[r2SCAN] PPdSn (space group P2₁/c), 119Sn Mössbauer spectroscopy: isomer shift against CaSnO3 or SnO2 (Sn) = 2.19 mm/s, quadrupole splitting (Sn) = -0.84 mm/s, field gradient Vzz (Sn) = 9.79 ×10²¹ V/m², field gradient's asymmetry (Sn) = 0.50